Simulation summary

mTASK run on tetragonal CsAuCl3 perovskite (space group I4/mmm), based on the r²SCAN-rVV10 crystal structure finished: calculated band-gap energy = 0.70 eV